- FeTaN₄ (P2₁2₁2): HSEsol near-Fermi-level density of states (DOS, window half-width ≈ 0.4 eV) 0.300 states/eV per atom
- RhRbCs₂F₆ (Fm3̄m): r2SCAN cesium 5p occupation number per atom 5.9, barycentre of the filled part of the Cs 5p band referenced to the valence band edge Ev -7.46 eV, rubidium 4p occupation number per atom 5.9, barycentre of the filled part of the Rb 4p band referenced to the valence band edge Ev -9.68 eV, rhodium 4d occupation number per atom 7.1, barycentre of the filled part of the Rh 4d band referenced to the valence band edge Ev -1.73 eV
- AlGeS₃ (P3̄1m): vdW-DF3-opt2 harmonic mean of the directional hole effective masses 0.942 m_e
- A15 Mo3Al (Pm-3n): r2SCAN frequency-pressure slope of the highest phonon mode 2.5 cm-1/GPa, Grüneisen parameter γi of the highest-wavenumber mode 1.65, minimum mode Grüneisen parameter γ_min (ω ≥ 50 cm-1) 1.3, K0 235 GPa
- P₂O₅ (phosphoric anhydride) (Fdd2), F substitutional on O, 16b site (0.08, 0.31, 0.02): r2SCAN with HSE06 band edges emission FWHM at 300 K for hole capture in charge state -1 0.96 eV
- BaRbAs (F4̄3m): PBEsol lowest zone-centre optic mode frequency (negative when imaginary) 83.29 1/cm, birefringence n∥ − n⊥ relative to the optic axis 0.000
- WGe2 (I4/mmm), +2.4% biaxial strain in the (110) plane: r2SCAN strain perpendicular to the (110) plane -0.799 %
- US₂Cl₂ (C2/m): r2SCAN+rVV10 E_above_hull 0.0 meV/atom, cohesive energy Ec 4.63 eV/atom, density 4.66 g cm⁻³, ΔEf with SOC -1.666 eV/atom
- Ru₂PdRbO₈ (C2/m): HSE06 theoretical smallest direct band-gap energy Eg,dir 1.19 eV
- Ni₃Co₈ (C2/m): PBEsol+DMFT at 600 K with a fixed double counting magnetic-ion contribution to the states at the poorer edge of the DMFT gap (0 if there is no gap or a wide band sets it) 0.00 %, mean persistent Co moment (DMFT) 0.87 μB
- Y₆Sb₃TeSe₂ (C2/m): r2SCAN+rVV10 average Bader charge of Y 1.71 e, average Bader charge of Sb -1.85 e, average Bader charge of Te -1.50 e, average Bader charge of Se -1.61 e
- Zn₄HfY (Pmmm): r2SCAN D(EF) 0.64 per eV per atom
- SnAl₂ZnO₆ (P3̄m1), (0001) biaxial strain, ε = +0.8%: PBE0 theoretical min. direct gap 1.197 eV
- IrMnY (Imma): r2SCAN optical absorption per unit volume of a small spherical particle in water between 400 and 700 nm 14 μm²/μm³, optical absorption per unit volume of a small spherical particle in water between 700 and 1350 nm 5.1 μm²/μm³
- (112̄0)-oriented BiSr₂I surface (R3̄m), 9.7-Å-thick slab: PBEsol theoretical band gap Eg 0.80 eV
- Cd3Se2S (Cc): HSE06 with spin–orbit coupling number density of carriers of each sign without doping at 900 K 1.2e+15 per cm³
- KZr(HPO4)(PO4) (P2/c), interstitial K: r2SCAN with HSE06 band edges (remark: further charges may be stable) trap level Et − Ev (+1/0) 4.80 eV, trap depth Ec − Et (+1/0) 1.37 eV
- YGaIrO6 (P-31c), at 600 K: r2SCAN cubic anharmonic force as a percentage of the harmonic force at classical thermal displacements 21, % of heat-carrying phonon scattering from 4ph processes 6, off-diagonal contribution to lattice thermal conductivity in percent 13
- α-KHF2 (I4/mcm), self-trapped hole: r2SCAN polaron stabilization energy 2.24 eV, Et − Ev 5.68 eV, lattice deformation energy 3.44 eV
- Li2HPO3·H2O (P21/c), H vacancy, site 4e at 0.08 0.74 0.25: r2SCAN+rVV10 with HSE06 band edges unpaired-electron count n_unp at a net charge of +1 0.00, unpaired-electron count n_unp at a net charge of 0 1, unpaired-electron count n_unp at a net charge of -1 0.00
- AuCuLu₁₀ (I4/mmm): r2SCAN+SOC theoretical band gap Eg 0.00 eV
- GeBi2S4 (R-3m), sheet, 1 layer: LDA surface IP 6.44 eV
- In₃AsTe₃ (Cm), electron carriers: r2SCAN with spin–orbit coupling (remark: The undoped crystal's own electrons and holes change the coefficient by 10 μV/K or more up to 10¹⁸ per cm³ at 300 K, up to 10¹⁹ at 600 K and up to 10¹⁹ at 900 K, and the second set's often at heavier doping and lower temperature too. Those values hang on the gap, and on giving electrons and holes the same relaxation time. r2SCAN usually makes a gap too narrow. HSE06 gives these bands a gap of 0.37 eV) largest ratio of power factor to scattering time at 600 K with a thermopower of at least 100 μV/K in magnitude 2.7 ×10¹⁰ W/(m K² s)
- AuKH₂Cl₈ (P1̄): r2SCAN+rVV10 in-plane electron mass 10 m_e, conduction-band density-of-states effective mass 11 m_e, effective conduction band density of states (300 K) 8.8e+20 per cm³, energy offset of the second conduction band from the first 1.12 eV, mh* 5.2 m_e, effective mass of holes within the layers 4.4 m_e
- MoVSrO₆ (P1), T/K = 600: r2SCAN+U median free path of the heat carriers 8.8 nm, median group velocity of heat-carrying phonons 3.1 km/s, thermal-conductivity-weighted median phonon lifetime 2.5 ps
- Cu₅Rh (C2/m): r2SCAN ħω_p 4.78 eV, RMS Fermi velocity 5.14 ×10⁵ m/s, ρ0 × λ 11.7 ×10⁻¹⁶ Ω m², minimum unscreened plasma frequency 4.43 eV, largest intraband plasma frequency 5.39 eV, ρλ product along the best axis 9.55 ×10⁻¹⁶ Ω m²
- Sn₅Rh₃Y₂ (Cmc2₁), Cd substitutional on Sn (site 2 of 5), with 10% cadmium: MS-PBEl near-Fermi-level density of states (DOS, window half-width ≈ 0.4 eV) 0.495 states/eV per atom
- NiSiAsP₂ (Cm): r2SCAN ħω_p 4.15 eV, RMS Fermi velocity 6.21 ×10⁵ m/s, ρ0 × λ 18.8 ×10⁻¹⁶ Ω m², minimum unscreened plasma frequency 3.80 eV, largest intraband plasma frequency 4.69 eV, ρλ product along the best axis 14.8 ×10⁻¹⁶ Ω m²
- Cu₃Pd₂Co₂ (Imm2), uniaxially strained by +1% along [100]: r2SCAN magnetic moment 0.63 μ_B/atom
- low quartz (silicon(IV) oxide), S-Al pair (S_O–Al_Si): HSE06 (remark: Al_Si–S_O(+3) may not be converged; S_O(+2) may not be converged; the host may rearrange around S_O(+2)) Eb (energy released on pairing) for Fermi energy at the valence band edge 4.02 eV
- Sc₅Si₃ (P6₃/mcm), dilute limit of Ag doping: r2SCAN (remark: it replaces Si; with a chemical potential of -2.16 eV for the replaced atom) heat of solution with respect to the pure elemental solute -0.08 eV
- In₂Ba₃GeSi (Imm2): r2SCAN bulk modulus 35 GPa